First-principles data

| compound | space group | functional | result |
|---|---|---|---|
| PdAgGa2 | P4/mmm | HSE03 | lowest optical phonon at the zone centre (negative if imaginary) 61.56 cm⁻¹ |
| MgPtPd₂ | P4/mmm | r2SCAN | lowest optical phonon at the zone centre (negative if imaginary) 123.7 cm⁻¹ |
| Zr₂MoRh | Fm3̄m | PBEsol | lowest optical phonon at the zone centre (negative if imaginary) 174.6 cm⁻¹; electron-phonon coupling constant λ 0.566; electrons' mean free path at 300 K 8.540 nm |
| Rb2MoCl4Br2 | I4/mmm | PBEsol | lowest optical phonon at the zone centre (negative if imaginary) 25.61 cm⁻¹ |